Calculated properties

Cs4AgI2Cl (P2/m); r2SCAN+rVV10; E above hull 104 meV/atom; cohesive energy 2.70 eV/atom; calculated density 3.77 g/cc; formation energy with SOC -1.375 eV/atom
Sr6Sn2O (P21/c); r²SCAN; E above hull 69 meV/atom; cohesive energy 3.36 eV/atom; calculated density 4.38 g/cc; formation energy with SOC -1.126 eV/atom
ScPaCl6 (C2/m); r2SCAN+rVV10; E above hull 66 meV/atom; cohesive energy 4.65 eV/atom; calculated density 3.71 g/cc; formation energy with SOC -2.277 eV/atom
FeAl2TeO8 (Cmmm); r2SCAN+U; E above hull 90 meV/atom; calculated density 5.33 g/cc; formation energy with SOC -2.118 eV/atom
RaCu2O2 (I41/amd); r²SCAN; E above hull 0.0 meV/atom; cohesive energy 4.41 eV/atom; calculated density 7.32 g/cc; formation energy with SOC -1.420 eV/atom
C4H6N4O4 (P-1); r2SCAN+rVV10; E above hull 304 meV/atom; cohesive energy 4.59 eV/atom; calculated density 1.73 g/cc
BiGa2Se4 (P4/nnc); r2SCAN+rVV10; E above hull 0.0 meV/atom; cohesive energy 3.40 eV/atom; calculated density 5.85 g/cc; formation energy with SOC -0.603 eV/atom
Rb2LiCrO4 (Fddd); r2SCAN+U; E above hull 78 meV/atom; calculated density 3.46 g/cc
Cs3TlCd2Br8 (P-3m1); r2SCAN+rVV10; E above hull 76 meV/atom; cohesive energy 2.80 eV/atom; calculated density 4.31 g/cc; formation energy with SOC -1.410 eV/atom
MnGa2Se2S2 (C2); r²SCAN; E above hull 4 meV/atom; cohesive energy 3.69 eV/atom; calculated density 4.20 g/cc
Rb2CrPu3O12 (C2/m); r²SCAN; E above hull 157 meV/atom; cohesive energy 5.18 eV/atom; calculated density 6.32 g/cc; formation energy with SOC -2.559 eV/atom
CaEuNCl (R3m); r²SCAN; E above hull 10 meV/atom; cohesive energy 4.38 eV/atom; calculated density 5.01 g/cc
LiAgPuBr6 (P-31c); r2SCAN+U; E above hull 16 meV/atom; calculated density 5.25 g/cc
Ba2Sr2La2Cu6O13 (Fmm2); r2SCAN+U; E above hull 27 meV/atom; calculated density 6.11 g/cc
MgV4O4(PO4)4 (P-1); r2SCAN+U; E above hull 62 meV/atom; calculated density 3.40 g/cc
C18H18O (P21); r2SCAN+rVV10; E above hull 154 meV/atom; cohesive energy 5.04 eV/atom; calculated density 1.24 g/cc
HgAu2Se2 (C2/m); r2SCAN+rVV10; E above hull 37 meV/atom; cohesive energy 2.85 eV/atom; calculated density 9.66 g/cc; formation energy with SOC -0.085 eV/atom
CsEr2Cu3Se5 (Cmcm); r²SCAN (remark: 4f levels left out); E above hull 6 meV/atom; calculated density 6.80 g/cc
Ca10(PO4)6Te (P-3); r²SCAN; E above hull 0.0 meV/atom; cohesive energy 5.81 eV/atom; calculated density 3.35 g/cc; formation energy with SOC -3.089 eV/atom
CuClF (Pmmn); r2SCAN+U+rVV10; E above hull 59 meV/atom; calculated density 3.77 g/cc
WNi14Al (P4/mmm); r²SCAN; E above hull 31 meV/atom; cohesive energy 4.89 eV/atom; calculated density 9.82 g/cc; formation energy with SOC -0.095 eV/atom
K2PbO3 (Pnma); r²SCAN; E above hull 27 meV/atom; cohesive energy 3.55 eV/atom; calculated density 5.00 g/cc; formation energy with SOC -1.340 eV/atom
Cs2SrBr2Cl2 (I4/mmm); r2SCAN+rVV10; E above hull 29 meV/atom; cohesive energy 3.71 eV/atom; calculated density 3.45 g/cc
C13H9NO2 (P21); r2SCAN+rVV10; E above hull 237 meV/atom; cohesive energy 5.38 eV/atom; calculated density 1.50 g/cc